Simulation summary

MnNi2 (I4_1/amd, tetragonal) | r²SCAN | density 8.29 g/cm³ | energy above competing phases 40 meV/atom | cohesive energy 4.37 eV/atom | states at Fermi level 0.51 per eV per atom